At the r2SCAN+U level, KTl2WF6 (space group P21/c) shows a site moments (W) of 1.51 μB.

At the DFT (r2SCAN) level, FeCo2 (space group I4/mmm) shows a site moments (Fe) of 2.99 μB and a site moments (Co) of 1.97 μB.

At the DFT (r2SCAN) level, ScMn2Pt9 (space group P4/mmm) shows a site moments (Sc) of -0.04 μB and a site moments (Mn) of 4.07 μB.

According to DFT (r2SCAN), Ba2PdCmO6 (space group Fm-3m) has a site moments (Pd) of 0.13 μB, a site moments (Cm) of 5.57 μB and a site moments (O) of -0.05 μB.

At the r2SCAN+U+rVV10 level, Ag2Cu(SeO3)2 (space group C2/m) shows a site moments (Cu) of 0.66 μB.

At the r2SCAN+U level, weberite Na2NiCrF7 shows a site moments (Ni) of -1.74 μB and a site moments (Cr) of 2.40 μB.

At the DFT (r2SCAN) level, HfNi2Ir (space group P4/mmm) shows a site moments (Hf) of -0.04 μB, a site moments (Ni) of 0.28 μB and a site moments (Ir) of 0.09 μB.

According to DFT (r2SCAN), La3Ir4Sn4 (space group I-43m) has a site moments (La) of 0.13 μB and a site moments (Ir) of 0.06 μB.

At the r2SCAN+rVV10 level, RbPuSnSe3 (space group P21/m) shows a site moments (Pu) of 4.80 μB.

At the r2SCAN+U level, CuMnTeO6 (space group P42nm) shows a site moments (Cu) of -0.85 μB and a site moments (Mn) of 2.99 μB.

At the DFT (r2SCAN) level, CrCo2Rh9 (space group P4/mmm) shows a site moments (Cr) of -2.75 μB and a site moments (Co) of 2.24 μB.

At the r2SCAN+U level, Cu2Mn3O8 (space group C2/m) shows a site moments (Cu) of -0.69 μB.

At the DFT (r2SCAN) level, CrCo2Ir (space group Amm2) shows a site moments (Ir) of 0.47 μB.

At the DFT (r2SCAN) level, HfCoRhCu (space group Pmmm) shows a site moments (Hf) of -0.15 μB, a site moments (Co) of 1.18 μB and a site moments (Rh) of 0.09 μB.

According to DFT (r2SCAN), CrFe2Ni (space group I-4m2) has a site moments (Cr) of -2.59 μB and a site moments (Ni) of 0.42 μB.

According to DFT (r2SCAN), Fe5Pt (space group Cmmm) has a site moments (Pt) of 0.58 μB.

According to DFT (r2SCAN), Mn2FePt (space group I-4m2) has a site moments (Fe) of 2.91 μB and a site moments (Pt) of 0.15 μB.

According to DFT (r2SCAN), ZnNiCr4S8 (space group F-43m) has a site moments (Ni) of -1.32 μB and a site moments (Cr) of 2.73 μB.

At the DFT (r2SCAN) level, Li3Cd2PtO6 (space group C2/m) shows a site moments (Pt) of 0.31 μB.

At the r2SCAN+rVV10 level, MgPaBr6 (space group C2/m) shows a site moments (Pa) of 0.97 μB.

At the r2SCAN+rVV10 level, C28H32Cl2MnN8O2 (space group P-1) shows a site moments (Mn) of 4.27 μB.

At the DFT (r2SCAN) level, ordered Hf0.5Zr0.5Ta2 (space group F-43m) shows a site moments (Hf) of 0.26 μB, a site moments (Zr) of 0.36 μB and a site moments (Ta) of 0.09 μB.

At the r2SCAN+U level, Cs4PuF7 (space group C2/m) shows a site moments (Pu) of 4.35 μB.

At the r2SCAN+U level, CeClF2 (space group Cmcm) shows a site moments (Ce) of 0.95 μB.

According to DFT (r2SCAN), Y2NiRh3Ge4 (space group P-4m2) has a site moments (Ni) of 0.34 μB.

At the r2SCAN+U level, CrHfVO6 (space group P42nm) shows a site moments (Cr) of 2.34 μB and a site moments (V) of 0.19 μB.

At the DFT (r2SCAN) level, MnNi15As4 (space group P4/mmm) shows a site moments (Mn) of 3.62 μB.

According to r2SCAN+U, Li4Co3V(PO4)4 (space group Pm) has a site moments (V) of -2.27 μB.

At the DFT (r2SCAN) level, Sc6CoRu (space group I4/mmm) shows a site moments (Co) of 1.38 μB and a site moments (Ru) of 0.23 μB.

At the r2SCAN+rVV10 level, Cs2AgMnSe4 (space group Fddd) shows a site moments (Ag) of -0.06 μB, a site moments (Mn) of 2.52 μB and a site moments (Se) of -0.10 μB.

At the r2SCAN+rVV10 level, MnVS4 (space group P2/m) shows a site moments (Mn) of 3.08 μB and a site moments (V) of 1.18 μB.

According to r2SCAN+U, Mg30NiFeO32 (space group P4/mmm) has a site moments (Ni) of -1.68 μB and a site moments (Fe) of 3.42 μB.